Computed values

Crystal & Space group & Method & Remark & Result \\
\hline
tetragonal NbNiGe & P4/nmm & r2SCAN meta-GGA & - & cell volume (6 atoms) 85.49 Å³; volume per atom 14.25 Å³ \\
orthorhombic Hf2Pb2CGe3 & Pmm2 & optB86b-vdW & - & cell volume 208.4 Å³; number of atoms in the cell 8; volume per atom 26.05 Å³ \\
tetragonal ZrGeTe & P4/nmm & GGA-PBEsol & - & cell volume (6 atoms) 126.3 Å³; volume per atom 21.05 Å³ \\
tetragonal Fe8Co3Au & P4/mmm & r2SCAN meta-GGA & - & cell volume 145.2 Å³; number of atoms in the cell 12 \\
cubic SrZrO3 & - & TPSS & - & cell volume (Z = 1) 72.19 Å³ \\
rhombohedral B6TeO12 & R-3 & r2SCAN meta-GGA & - & cell volume (hexagonal axes, 57 atoms) 686.9 Å³; volume per atom 12.05 Å³ \\
monoclinic Li4MgGeO4 & C2/m & MACE-MPA-0 (machine-learned potential) & - & cell volume (20 atoms) 198.5 Å³; volume per atom 9.925 Å³ \\
Al2PSb & F-43m & GGA-PBE & - & cell volume 1619 Å³; number of atoms in the cell 64 \\
orthorhombic HfTi3O8 & C222 & GFN1-xTB (tight binding) & - & cell volume 257.7 Å³; number of formula units Z 2 \\
MgAgAs-type TmAuSn & - & GGA-PBEsol & - & cell volume (12 atoms) 296.2 Å³; volume per atom 24.68 Å³ \\
rhombohedral MgPb4Se5 & R3m & rev-vdW-DF2 & doubtful: the cell isn't fully relaxed & cell volume (hexagonal axes) 1101 Å³; number of atoms in the cell 30 \\
tetragonal Ta2VB2 & P4/mbm & r2SCAN meta-GGA & - & cell volume (Z = 2) 116.3 Å³; volume per atom 11.63 Å³ \\